The (100) surface of B2FLi6O6Rb [Pnma, no. 62] (outermost layer Li4O2, subsurface F) was studied in r2SCAN meta-GGA, where its surface energy σ equals 0.79 J m-2.
Within r2SCAN meta-GGA, Hf2In3Zr3 [Immm, no. 71] is found to have a mean Hf Bader volume of 20.6 Å³, a mean Zr Bader volume of 18.7 Å³ and a mean In Bader volume of 26.3 Å³.